r2SCAN meta-GGA run on Zn5Rh2 in Pbam, #55 finished: unit cell volume = 203.1 Å³, number of atoms in the cell = 14, volume per atom = 14.51 Å³
r2SCAN+rVV10 run on In2TeSe4 in I4/m, #87 finished: volume of the conventional unit cell = 398.7 Å³, number of atoms in the cell = 14, volume per atom = 28.48 Å³
r2SCAN meta-GGA run on TaNb3Cr8 in P-4m2 finished: volume of the conventional unit cell (12 atoms) = 164.9 Å³
r2SCAN meta-GGA run on V6SnO12 in R-3, #148 finished: unit cell volume (hexagonal axes) = 569.4 Å³, number of atoms in the cell = 57
vdW-DF-cx run on Al2PtZr6 in P-62m, #189 finished: conventional cell volume = 184.5 Å³, number of formula units Z = 1, volume per atom = 20.50 Å³
r2SCAN meta-GGA run on ZnGeF6 in R-3 finished: unit cell volume (hexagonal axes) = 282.7 Å³, number of atoms in the cell = 24
r2SCAN+rVV10 run on Sn4RuLi in I4/mcm, #140 finished: unit cell volume (24 atoms) = 489.8 Å³
r2SCAN meta-GGA run on CuCa2LiP2 in Pnma, #62 finished: volume of the conventional unit cell (24 atoms) = 451.0 Å³
PET-OMAD-S (machine-learned potential) run on Sc4SeS3 in Cmmm, #65 finished: volume of the unit cell = 283.0 Å³, number of atoms in the cell = 16, volume per atom = 17.68 Å³
r2SCAN meta-GGA run on Sn4ZnPd3Ca2 in P-4m2, #115 finished: cell volume V (Z = 1) = 223.2 Å³
r2SCAN meta-GGA run on Ni4Ca3Ge4 in I-43m, #217 finished: unit cell volume = 387.4 Å³, number of atoms in the cell = 22
MACE-MPA-0 (machine-learned potential) run on Al3PdCo2 in P4/mmm, #123 finished: volume of the conventional unit cell = 74.91 Å³, number of atoms in the cell = 6, volume per atom = 12.48 Å³
r2SCAN meta-GGA run on Ca3SO6 in R-3, #148 finished: unit cell volume (hexagonal axes, Z = 3) = 338.2 Å³
DFT (PBEsol) run on SnCoNi2 in F-43m, #216 finished: cell volume = 199.1 Å³, number of atoms in the cell = 16
r2SCAN meta-GGA run on Cu3YSe3 in R-3, #148 finished: unit cell volume (hexagonal axes, Z = 6) = 829.1 Å³
DFT (PBEsol) run on Sn3GeO8 in Cm, #8 finished: unit cell volume (24 atoms) = 311.2 Å³